Q: What does r2SCAN+rVV10 give for glassy Si70H30 (1.919 g/cm3) (remark: a learned potential made the glass)?
A: The cell pressure is 0.6 GPa.

Task: estimate the r2SCAN+rVV10 result for glassy C42H39Si19 (1.984 g/cm3) (remark: a learned potential made the glass).
Answer: cell pressure 0.9 GPa